r²SCAN+rVV10 run on orthorhombic GeSe finished: total spin moment per formula unit = 0.00 μB
r2SCAN run on Ti2WCo [P4/mmm] finished: net magnetic moment = 0.00 μB/formula unit
r2SCAN run on BaMg₂Sn₂ [P4/nmm, no. 129] finished: total magnetic moment per formula unit = 0.00 μB
r2SCAN run on Li₃Cl [P6₃/m, no. 176] finished: magnetic moment = 0.00 μB/formula unit
r2SCAN run on Li₂IrTeSe₅ [Cmmm, no. 65] finished: total magnetic moment per formula unit = 0.00 μB
r2SCAN run on Nb2InB3 [Cmmm] finished: magnetic moment = 0.00 μB/formula unit
r²SCAN+rVV10 run on Y₄CoAt₅ [C2/m, no. 12] finished: net magnetic moment = 0.00 μB per formula unit
r²SCAN+rVV10 run on HgPdCl₆ [R3̄, no. 148] finished: magnetic moment per formula unit = 0.00 μB
r2SCAN run on LuCoC₂ [Amm2, no. 38] finished: total spin moment = 0.00 μB/formula unit
AM05 run on A15 Ti₃Au finished: magnetic moment = 0.00 μB/formula unit
r²SCAN+D4 run on GaB2F7 [P1] finished: magnetic moment = 0.00 μB/formula unit
r²SCAN+U run on MnMo₂O₄ [Fd3̄m, no. 227] (remark: the magnetic order is undecided) finished: total magnetic moment = 0.00 μB per formula unit
r2SCAN run on HoPdAl [Pnma] (remark: 4f moments left out) finished: net moment = 0.00 μB per formula unit
r2SCAN run on BaCu9Ge4 [I4/mcm] finished: magnetic moment = 0.00 μB/formula unit
r2SCAN run on Mg8Ti3NbCO7N4 [P3m1] finished: total spin moment = 0.00 μB per formula unit
PBEsol run on LiMnNbO₄ [P4₃22, no. 95] (remark: not the ground state) finished: total spin moment = 5.00 μB per formula unit
MS2 run on Mn3Ta2O8 [I41/a] (remark: in its own antiferromagnetic order) finished: net magnetic moment = 0.00 μB/formula unit
r²SCAN+rVV10 run on Re₂BrCl₇ [P2/c, no. 13] finished: net magnetic moment = 0.00 μB per formula unit
PBEsol run on Co₅Al₄Pb [P4/mmm, no. 123] finished: magnetic moment = 0.33 μB per formula unit
r²SCAN+U run on Ag₃CrF₇ [Cm, no. 8] finished: total spin moment = 2.00 μB per formula unit
r2SCAN run on VRhSb [F4̄3m, no. 216] (remark: other calculations of this phase find no net moment) finished: net magnetic moment = 1.00 μB/formula unit
HSE06 run on Co₃Pd₂Ge₃ [P3m1, no. 156] (remark: another spin order may be lower) finished: total spin moment per formula unit = 5.13 μB
PBE run on FeNiF₄ [Cmmm, no. 65] finished: net moment = 6.0 μB per formula unit
r2SCAN run on YbZn₂(PO₄)₂ [P1̄, no. 2] finished: total spin moment = 0.16 μB/formula unit